## monoclinic Ba3RhZn3 in C2/m, no. 12
DFT-r2SCAN results
energy above the hull (EAH): 41 meV/atom
E_coh per atom: 2.54 eV/atom
total DOS at the Fermi energy: 0.56 per eV per atom
bare Sommerfeld coefficient: 9.17 mJ/(mol K²)
ρ_calc: 5.56 g/cc

## tetragonal Ca2Pd5Sb2 in P4/mmm, no. 123
DFT-r2SCAN results
energy above the hull (EAH): 98 meV/atom
E_coh per atom: 3.98 eV/atom
total DOS at the Fermi energy: 0.34 per eV per atom
bare Sommerfeld coefficient: 7.29 mJ/(mol K²)
ρ_calc: 7.70 g/cc
E_form (SOC): -0.670 eV/atom